First-principles data

At the r²SCAN level, ScCoNi4 in F-43m shows a unit cell volume (24 atoms) of 294.7 Å³.
At the HSE06 level, YAlTeO6 in P312 shows a unit cell volume of 106.2 Å³ and a number of formula units Z of 1.